Calculations on La2AsO2 [I4/mmm] with SevenNet-l3i5 (machine-learned potential) yield a lowest optical phonon at the zone centre (negative if imaginary) of 84.05 cm⁻¹. With PBEsol, we obtain for BaSrAsSbO6 [No. 8] a lowest optical phonon at the zone centre (negative if imaginary) of 33.27 cm⁻¹, a mean electronic relative permittivity of 6.658 and a long-wavelength refractive index (mean over directions) of 2.580. Calculations on LiScCuAl [F-43m] with r2SCAN yield a lowest optical phonon at the zone centre (negative if imaginary) of 194.8 cm⁻¹. With r2SCAN, we obtain for AuPbSb [No. 216] a lowest optical phonon at the zone centre (negative if imaginary) of 66.34 cm⁻¹.